Simulation summary

r2SCAN+rVV10 predicts that Ge2IBr3 [C2/m] has an energy above hull of 17 meV/atom, a cohesive energy of 2.82 eV/atom, a density of 4.50 g/cm³ and a formation energy with spin-orbit coupling of -0.476 eV/atom. r²SCAN predicts that SnCdGd(11-22) [P63/mmc, #194] has a surface energy of 1.03 J/m². PBEsol predicts that GaSnAgF6 [P312, #149] has a calculated band gap of 2.50 eV. SevenNet-l3i5 (machine-learned potential) gives HfPt4 [I4/m] (on the lattice of VPt4) (remark: without LO-TO splitting) a highest zone-center phonon of 182 cm⁻¹. r2SCAN+D3(BJ) gives CI2OS [P21/c] a formation energy of -0.36 eV per atom. r²SCAN predicts that SnNi4La2P3 [P-4m2, #115] has a unscreened plasma energy of free electrons of 3.64 eV, a least unscreened plasma energy over polarisations of 2.73 eV, a lowest plasmon of 15.81 eV, a sunlight absorbed by an opaque piece of 49 %, a daylight through a 10 nm film of 31 % and a width of hyperbolic range of 0.00 eV. HSE06 gives Tl2ScYS4 [P2/m, #10] a bulk modulus of 51 GPa. r²SCAN predicts that PdIrBa2Ge [P4/nmm, #129] has an electrons per atom (filled shells, Ge 4s) of 1.6, a band centre from the Fermi level (filled shells, Ge 4s) of -9.09 eV, an electrons per atom (filled shells, Ge 4p) of 3.2 and a band centre from the Fermi level (filled shells, Ge 4p) of -3.47 eV. r²SCAN predicts that Cu2CdSiSeS3 [Cm] (remark: signs depend on the cell's orientation) has an ions' part of the Pockels coefficient (r51) of -0.78 pm/V, an ions' part of the Pockels coefficient (r13) of -0.39 pm/V, an ions' part of the Pockels coefficient (r42) of 1.08 pm/V, an ions' part of the Pockels coefficient (r23) of 0.56 pm/V, an ions' part of the Pockels coefficient (r11) of -0.12 pm/V and an ions' part of the Pockels coefficient (r33) of 0.21 pm/V. r²SCAN gives Zr5Ga2Sb2 [Cmce] a states at Fermi level with spin-orbit coupling of 0.70 per eV per atom. r²SCAN gives Sn2Pd3Sc [Cmmm, #65] a nearest neighbours (Sc–Pd) of 2.77 Å and a nearest neighbours (Pd–Sn) of 2.83 Å. r²SCAN gives Cu2B2Se3S [C2, #5] (for T = 300 K) a frequency below which heat is carried in 100 nm grains (50%) of 61 cm-1 and a frequency below which heat is carried in 100 nm grains (90%) of 156 cm-1.